Computed values

crystal & symmetry & case & method & remark & result \\
\hline
HfOS & P2₁3 & S antisite on the O site & DFT-HSE06 & further charges may be stable & (4+/2+) thermodynamic transition level above the valence band edge 0.46 eV; (4+/2+) thermodynamic transition level below the conduction band edge 3.56 eV; (2+/0) thermodynamic transition level above the valence band edge 0.81 eV; (2+/0) thermodynamic transition level below the conduction band edge 3.20 eV \\
BiNiTeO6 & P-31c & - & DFT-r2SCAN & - & E_form -1.2 eV/atom \\
Ag3TcCl7 & Cm & - & r2SCAN+rVV10 & - & largest local spin moment inside an integration sphere 1.98 μ_B \\
Ba₂Ag₂BiSb & P-6m2 & 1/1 superlattice & PET-MAD-S 1.6 (machine-learned potential) & - & shear modulus (VRH average) 26.82 GPa; E_VRH 65.14 GPa; max. Γ phonon freq. (computed cell) 133.3 1/cm; Poisson's ratio (Hill) 0.214; polycrystalline longitudinal sound velocity 3.249 km/s; polycrystalline transverse sound velocity 1.959 km/s \\
LiO₈ & Cm & pressurized to 3 GPa & DFT-r2SCAN & - & relative volume change -7.267 % \\
CaMgSe₂ & R-3m & Li-for-Ca substitution & r2SCAN with HSE06 band edges & further charges may be stable & zero-phonon line for electron capture in charge state 0 3.17 eV \\
CaMgZn₁₁ & C2/m & - & DFT-r2SCAN & - & single-crystal elastic constant C44 61.8 GPa; single-crystal elastic constant C55 47.8 GPa; single-crystal elastic constant C66 42.5 GPa; single-crystal elastic constant C15 4.0 GPa; single-crystal elastic constant C25 -4.9 GPa; single-crystal elastic constant C35 -0.9 GPa \\
Pd₁₃Se₂ & P-1 & - & DFT-r2SCAN & - & cell volume per atom 15 Å³/atom \\
TiGeSi & C2/c & T/K = 600 & DFT-r2SCAN & - & cubic force at classical thermal amplitudes (% of harmonic) 21; four-phonon percentage of the total scattering rate of heat-carrying phonons 11; percentage of lattice thermal conductivity from wave-like tunnelling 3 \\
ZnSnF₄ & P1 & - & DFT-r2SCAN & - & specific isochoric heat capacity cv at T = 298 K 0.511 J/g·K \\
Fe₅Si & C2/m & - & DFT-r2SCAN & - & distance between nearest iron atoms 2.43 Å; dNN(Fe–Si) 2.47 Å \\
cubic Ni(100)/monoclinic Pd₇Se₂(001) & - & - & r2SCAN+rVV10 & - & ideal work of separation (W_sep) 3.32 J/m2; shortest nearest-neighbour distance across the interface 2.35 Å; Φ(Ni) − Φ(Pd₇Se₂) 0.0886 eV \\